Computed values

| Formula | Symmetry | Case | Method | Remark | DFT-r2SCAN energy of side-by-side H2 dissociation products [eV] |
|---|---|---|---|---|---|
| orthorhombic manganese cobalt boride (MnCoB3) | Cmcm, orthorhombic | (0 1 0) slab | r2SCAN meta-GGA | on (010), next to B and Co | -0.25 |